Simulation summary

Ba-Au compound Ba3Au4 (No. 148) by DFT (r2SCAN) => resistivity × MFP, worst axis 32.4 ×10⁻¹⁶ Ω m²
Sr2C2At (C2/c) by r²SCAN+rVV10 => resistivity × MFP, worst axis 62.0 ×10⁻¹⁶ Ω m²
LaScGe (lanthanum scandium germanide) (No. 139) by DFT (r2SCAN) => resistivity × MFP, worst axis 77.6 ×10⁻¹⁶ Ω m², degree of transport spin polarisation 55 %
La-Au-Zn-In compound LaAuZn2In (No. 119) by DFT (r2SCAN) => resistivity × MFP, worst axis 13.8 ×10⁻¹⁶ Ω m²
Y2Rh3Ga5 (Ibam) by DFT (r2SCAN) => resistivity × MFP, worst axis 35.6 ×10⁻¹⁶ Ω m²
LaFeIn5 (P4/mmm) by DFT (r2SCAN) => resistivity × MFP, worst axis 31.1 ×10⁻¹⁶ Ω m²
Co-Ni compound Co5Ni (No. 12) by DFT (r2SCAN) => resistivity × MFP, worst axis 7.31 ×10⁻¹⁶ Ω m², degree of transport spin polarisation 57 %
Fe-Pd compound FePd3 (No. 44) by DFT (r2SCAN) => resistivity × MFP, worst axis 18.1 ×10⁻¹⁶ Ω m², degree of transport spin polarisation 49 %